HSE06 gives BaMnPF (space group P4/nmm) a birefringence at 248 nm from the HSE06 band structure of 0.440 and an index of refraction at λ = 248 nm (HSE06) of 2.12.
HSE06 predicts that AgCuHgSiS4 (space group I-4) has a birefringence at 248 nm from the HSE06 band structure of 0.325 and an index of refraction at λ = 248 nm (HSE06) of 2.95.